According to r2SCAN+SOC, HfNiRu2B (space group P4/mmm) has a MAE per unit volume of -0.12 MJ/m³, a MCA energy of -0.016 meV per magnetic atom and a net spin magnetization of 0.16 T.

According to r²SCAN, Li2SiS3 (space group Imm2, no. 44) (temperature: 300, grain: 20) has a largest eigenvalue of κ_lat (r2SCAN, phonon BTE, T = 300 K) of 22.77 W/m-K, a r2SCAN-BTE orientationally averaged lattice thermal conductivity at room temperature in the isotopically pure limit of 13.36 W/m-K, a r2SCAN BTE 4ph share of heat-carrying phonon scattering at room temperature of 13.9 %, a Λ_50 at room temperature (phonon BTE, r2SCAN) of 60.1 nm, an aa component of the lattice thermal conductivity tensor at room temperature (BTE with r2SCAN force constants) of 22.77 W/m-K and a lattice contribution to the thermal conductivity along b at room temperature (Boltzmann transport, r2SCAN meta-GGA) of 7.51 W/m-K.

At the r²SCAN level, Sr2NbO4 (space group I4/mmm) shows a formation energy from the elements of -3.04 eV atom⁻¹.

According to r2SCAN+rVV10, Cd2Ga3P3Se2 (space group C2) has a volume per atom of 23.1 Å3/atom.